La₅InSe₈ (No. 82) | r²SCAN+rVV10 | shortest La–Se distance: 3.01 Å | shortest In–Se distance: 3.16 Å